DFT results

Task: estimate the PBEsol result for the (001) surface plane of MnTiSb (space group No. 129) (d<sub>slab</sub> = 12.1 Å).
Answer: density of electronic states g(E) within roughly 0.2 eV on either side of the Fermi level 0.553 states/eV per atom

Q: What does HSE06 give for δ1-MoN?
A: The density of electronic states g(E) within roughly 0.2 eV on either side of the Fermi level is 0.426 states/eV per atom and the avg. Fermi velocity v<sub>F</sub> is 8.081 10⁵ m/s.